Computed values

Crystal; Symmetry; System; Functional; Result
FeNi2Pt; P4/mmm; -; phonons alone in PBEsol, with the spins held in order, at 300 K; "electron-phonon resistivity ρ_e-ph at T = 300 K 3.08 μΩ-cm; phonon-limited electron mean free path at 300 K 49.2 nm"
hexagonal HfTaAlC; No. 186; spin-orbit: if heavy; the Boltzmann equation for a metal (on r²SCAN's electron-phonon coupling, with PBEsol's spin-orbit correction); "electron-phonon resistivity ρ_e-ph at T = 300 K 18.56 μΩ-cm; r2SCAN electron-phonon resistivity at 300 K in the lowest-resistivity direction, including any SOC correction 17.07 μΩ-cm; maximum-to-minimum directional resistivity ratio from r2SCAN with any spin-orbit coupling correction 1.32; r2SCAN electron mean free path at 300 K, including any spin-orbit correction 11.1 nm; Drude relaxation time at 300 K (r2SCAN, with any spin-orbit correction) 17.6 fs; r2SCAN square-wire resistivity ρ (w = 8 nm, T = 300 K, any SOC correction included) 35.5 μΩ-cm"